crystal & symmetry & functional & a-axis refractive index at 589 nm & real part of the refractive index for E ∥ b at 589 nm & refractive index at 589 nm for light polarized along c \\
\hline
GdAlO$_{3}$ (gadolinium aluminate) & Imma, #74 & r2SCAN shifted to the HSE06 gap & 2.00 & 1.98 & 2.03 \\